Simulation summary

crystal; space group; functional; result
triclinic RbMgAsBrCl5; P1; r2SCAN; "conventional cell volume 276.1 Å³; number of atoms in the cell 9; volume per atom 30.67 Å³"
monoclinic La23RuO24(O2)12; Pm; r2SCAN; "conventional cell volume 1115 Å³; number of atoms in the cell 72"